crystal, space group, functional, "E_onset (direct absorption, α = 1/μm) [eV]", theoretical absorption threshold measured from the band-gap energy [eV], "E_onset (direct absorption, α = 10/μm) [eV]", direct-transition absorption coefficient α(589 nm) [per μm], theoretical maximum power conversion efficiency of a 0.5 μm thick solar cell from direct absorption [%]
Lu5As2O10Cl, C2/m, r²SCAN shifted to the HSE06 gap, 4.23, 0.14, 4.34, 0.00, 0.0
C24H30CdN4O10S2, "C2, #5", r²SCAN+rVV10 shifted to the HSE06 gap, 5.15, 0.01, 5.16, 0.00, 0.0
Ta2CaCs2O7, "I4/mmm, #139", r²SCAN shifted to the HSE06 gap, 4.74, 1.18, 5.36, 0.00, 0.0
K2CoCr4O14·2H2O, "P-1, #2", r²SCAN+U shifted to the HSE06 gap, 2.98, 0.03, 3.08, 0.00, 4.8
cesium lanthanum sulfate, "P-3, #147", r²SCAN shifted to the HSE06 gap, 7.41, 0.12, 7.56, 0.00, 0.0
LuLiP2S6, "C2/c, #15", r²SCAN+rVV10 shifted to the HSE06 gap, 4.09, 0.30, 4.36, 0.00, 0.0
gamma-barium metaphosphate, -, r²SCAN shifted to the HSE06 gap, 8.27, 0.72, 9.00, 0.00, 0.0
KAlTe2, C2/c, r²SCAN+rVV10 shifted to the HSE06 gap, 3.17, 0.33, 3.78, 0.00, 2.8
BiSnSbO6, P-31c, r²SCAN shifted to the HSE06 gap, 3.89, 0.45, 4.46, 0.00, 0.1
MnCaRb2I6, "R-3, #148", r²SCAN+U+rVV10 shifted to the HSE06 gap, 4.31, 0.12, 4.50, 0.00, 0.0
C13H16BNO2, "C2/c, #15", r²SCAN+rVV10 shifted to the HSE06 gap, 4.74, 0.05, 4.79, 0.00, 0.0
Ag2VF6, P42/mnm, r²SCAN+U shifted to the HSE06 gap, 3.13, 0.25, 3.55, 0.00, 3.8
In2Ca3O6, "Pmc21, #26", r²SCAN shifted to the HSE06 gap, 4.10, 0.30, 5.18, 0.00, 0.0
Cs2PbS2O8, "R-3m, #166", r²SCAN shifted to the HSE06 gap with spin–orbit coupling, 5.25, 0.24, 5.25, 0.00, 0.0
V2ScGdO8, "I-4m2, #119", r²SCAN shifted to the HSE06 gap, 4.65, 0.36, 5.10, 0.00, 0.0
SnLi2SiS4, "Cm, #8", r²SCAN shifted to the HSE06 gap, 2.92, 0.08, 3.06, 0.00, 5.4
CeGe2O6, "C2/c, #15", r²SCAN shifted to the HSE06 gap, 4.00, 0.04, 4.28, 0.00, 0.0
cobalt(II) orthosilicate, "Imma, #74", r²SCAN+U shifted to the HSE06 gap, 4.11, 0.27, 5.45, 0.00, 0.0
K2FeCO7P, "P21/m, #11", r²SCAN+U shifted to the HSE06 gap, 3.96, 0.45, 4.22, 0.00, 0.3
NaGaThCl6, P42nm, r²SCAN+rVV10 shifted to the HSE06 gap, 4.67, 0.01, 4.76, 0.00, 0.0
Rb2KScF6, I4/m, r²SCAN shifted to the HSE06 gap, 9.02, 0.20, 9.43, 0.00, 0.0
MnSrCl4, "I41/amd, #141", r²SCAN+U+rVV10 shifted to the HSE06 gap, 5.77, 0.05, 6.10, 0.00, 0.0
BeGd2EuO5, "P21/c, #14", r²SCAN shifted to the HSE06 gap, 2.80, 0.12, 2.98, 0.00, 6.9
MgB2O4, C2/c, r²SCAN shifted to the HSE06 gap, 9.05, 0.31, 9.84, 0.00, 0.0
CaCo2P2O8, "P-1, #2", r²SCAN+U shifted to the HSE06 gap, 5.16, 0.33, 6.40, 0.00, 0.0
C12H8B2Br2O2, "P21/c, #14", r²SCAN+rVV10 shifted to the HSE06 gap, 3.94, 0.48, 3.97, 0.00, 0.0
SrB2S4, Cc, r²SCAN shifted to the HSE06 gap, 3.90, 0.25, 4.37, 0.00, 0.1
Lu2MoO6, I41/acd, r²SCAN shifted to the HSE06 gap, 3.59, 0.12, 4.44, 0.00, 0.9
Cu2Sr2TeO6Br2, "P21/c, #14", r²SCAN shifted to the HSE06 gap, 3.91, 0.08, 3.95, 0.00, 0.1
KH5, "Imm2, #44", r²SCAN shifted to the HSE06 gap, 4.51, 0.45, 4.60, 0.00, 0.0
TiBiSbO6, "P312, #149", r²SCAN shifted to the HSE06 gap, 3.80, 0.67, 4.07, 0.00, 1.3
Ga3NaCs2F12, "R-3m, #166", r²SCAN shifted to the HSE06 gap, 8.29, 0.26, 9.07, 0.00, 0.0